Calculated properties

Zr2VAl3 (R-3m), alternating spin-up and spin-down (10-10) planes; hybrid DFT (HSE06); D(E) averaged from about 0.4 eV below to about 0.4 eV above EF: 0.458 states/eV per atom; maximum spin magnetic moment on a single atom: 2.075 Bohr magnetons
TiNbGaAl (Pmmm), Ge(Ga), sublattice concentration 1/8; HISS; D(E) averaged from about 0.4 eV below to about 0.4 eV above EF: 0.381 states/eV per atom
AlB2-type tantalum diboride; DFT (r2SCAN); D(E) averaged from about 0.4 eV below to about 0.4 eV above EF: 0.320 states/eV per atom
Sc3Pd2NiSn3 (P31m), In substituting for Sn, 1 in 9; OFR2; D(E) averaged from about 0.4 eV below to about 0.4 eV above EF: 0.362 states/eV per atom
MgCr3Fe2O8 (R3m), V(Fe)[0] (6-fold site), periodic cell with 28 atoms; DFT (LDA); D(E) averaged from about 0.4 eV below to about 0.4 eV above EF: 0.489 states/eV per atom; electron spin polarization in an energy window around EF: 43.15 %; total spin moment ms of the cell: 11.62 Bohr magnetons; maximum spin magnetic moment on a single atom: 3.746 Bohr magnetons
IrNi7GeSi7 (Pm); DFT (r2SCAN); D(E) averaged from about 0.4 eV below to about 0.4 eV above EF: 0.266 states/eV per atom
Sn2GeSi3C2 (Pmm2); DFT (PBEsol); D(E) averaged from about 0.4 eV below to about 0.4 eV above EF: 0.300 states/eV per atom; ΔE_mix vs. Pmm2 Ge3Si3C2 and Pmm2 Sn3Si3C2: 50.19 meV/atom
Ag8Cu4Al15In (R3m); DFT (r2SCAN); D(E) averaged from about 0.4 eV below to about 0.4 eV above EF: 0.319 states/eV per atom
Ce2Fe3CoP4 (C222); DFT (r2SCAN) (remark: doubtful); D(E) averaged from about 0.4 eV below to about 0.4 eV above EF: 1.560 states/eV per atom
RuIr3O8 (Immm); TPSS; D(E) averaged from about 0.4 eV below to about 0.4 eV above EF: 0.473 states/eV per atom
TaCo4Ge6 (I-42m); v2-sregTM (remark: doubtful: the average over energy may be far from the value at the Fermi level itself, and can even change the other way); D(E) averaged from about 0.4 eV below to about 0.4 eV above EF: 0.535 states/eV per atom
Sn3Pb2Si3 (Amm2); DFT (PBEsol); D(E) averaged from about 0.4 eV below to about 0.4 eV above EF: 0.198 states/eV per atom; maximum zone-centre vibrational frequency of the computational cell: 383.0 1/cm
TaTiSi4 (P2/c), 2 + 2 superlattice; hybrid DFT (HSE06); D(E) averaged from about 0.4 eV below to about 0.4 eV above EF: 0.224 states/eV per atom
NbSeS (C2/m); r2SCAN+D3(BJ); D(E) averaged from about 0.4 eV below to about 0.4 eV above EF: 0.520 states/eV per atom
Fe2Ir9Ni (P4/mmm), Ni(Fe)[0], periodic cell with 48 atoms; DFT (PBEsol) (remark: doubtful); D(E) averaged from about 0.4 eV below to about 0.4 eV above EF: 1.214 states/eV per atom; electron spin polarization in an energy window around EF: 3.82 %; total spin moment ms of the cell: 1.555 Bohr magnetons; maximum spin magnetic moment on a single atom: 2.185 Bohr magnetons
Si3C2Ge (Cm), (001) plane strained biaxially by +1.5%, remaining dimensions unchanged; DFT (r2SCAN); D(E) averaged from about 0.4 eV below to about 0.4 eV above EF: 0.126 states/eV per atom
γ-Nb4N3 (I4/mmm), Mg substituting for Nb (5-fold site), 12.5% Mg; DFT (PBEsol); D(E) averaged from about 0.4 eV below to about 0.4 eV above EF: 0.390 states/eV per atom
Ba6IrPt2 (R-3), Cu(Ir), sublattice concentration 1/4; DFT (LDA); D(E) averaged from about 0.4 eV below to about 0.4 eV above EF: 0.620 states/eV per atom
CoPt2Ni2 (I4mm), Pb(Pt) (next to 4 Co, 4 Ni and 4 Pt), sublattice concentration 1/10; DFT (r2SCAN); D(E) averaged from about 0.4 eV below to about 0.4 eV above EF: 0.919 states/eV per atom; electron spin polarization in an energy window around EF: -62.98 %; total spin moment ms of the cell: 20.47 Bohr magnetons; maximum spin magnetic moment on a single atom: 2.087 Bohr magnetons
Y2MnFe3Al4C2 (Fmmm); hybrid DFT (HSE06); D(E) averaged from about 0.4 eV below to about 0.4 eV above EF: 0.318 states/eV per atom
T′-lanthanum copper oxide, Nb(La), sublattice concentration 1/10; HSE12; D(E) averaged from about 0.4 eV below to about 0.4 eV above EF: 0.071 states/eV per atom
Sr2Pd4ZnSi3 (P-4m2), Sb(Si) (4-fold site), sublattice concentration 1/12; DFT (r2SCAN); D(E) averaged from about 0.4 eV below to about 0.4 eV above EF: 0.458 states/eV per atom
B2 PdCu (Pm-3m); SG4; D(E) averaged from about 0.4 eV below to about 0.4 eV above EF: 1.170 states/eV per atom
Ba3Sr3Zn2CdGa3 (Imm2), on the lattice of Ba3Sr3Zn2CdSn3; DFT (r2SCAN); D(E) averaged from about 0.4 eV below to about 0.4 eV above EF: 0.742 states/eV per atom
TiCuAgF8 (P3m1), 16 GPa; DFT (r2SCAN) (remark: doubtful); D(E) averaged from about 0.4 eV below to about 0.4 eV above EF: 0.102 states/eV per atom; maximum spin magnetic moment on a single atom: 0.823 Bohr magnetons
Heusler Co2MnGa, As(Mn), x_As = 25%; hybrid DFT (HSE06); D(E) averaged from about 0.4 eV below to about 0.4 eV above EF: 0.461 states/eV per atom; electron spin polarization in an energy window around EF: -51.63 %; total spin moment ms of the cell: 24.31 Bohr magnetons; maximum spin magnetic moment on a single atom: 3.944 Bohr magnetons
ScAlGe (P2_1/m); DFT (PBEsol); D(E) averaged from about 0.4 eV below to about 0.4 eV above EF: 0.346 states/eV per atom
TaMnIrRh (I-4m2); DFT (LDA); D(E) averaged from about 0.4 eV below to about 0.4 eV above EF: 0.877 states/eV per atom; maximum spin magnetic moment on a single atom: 2.199 Bohr magnetons
In2AsP (P4/mmm), 1 + 1 superlattice; LDA+SOC; D(E) averaged from about 0.4 eV below to about 0.4 eV above EF: 0.522 states/eV per atom
AuSn3 (C2), Au(i)[0], periodic cell with 32 atoms; vdW-DF-cx; D(E) averaged from about 0.4 eV below to about 0.4 eV above EF: 0.424 states/eV per atom
Ti2In5 (P4/mbm), Zr(Ti), sublattice concentration 1/8; DFT (r2SCAN); D(E) averaged from about 0.4 eV below to about 0.4 eV above EF: 0.619 states/eV per atom
In3Ga5N7Sb (Pm); PBEsol+D3(BJ); D(E) averaged from about 0.4 eV below to about 0.4 eV above EF: 0.103 states/eV per atom